- K$_{3}$Pb$_{2}$Cl$_{8}$ (space group P$\bar{1}$): r2SCAN+rVV10 shifted to the HSE06 gap calculated absorption edge offset above E$_{g}$ 0.10 eV, α at 589 nm (direct transitions only) 0.45 per μm, ideal solar cell efficiency for a 0.5 μm thick absorber with direct absorption only 10.9 %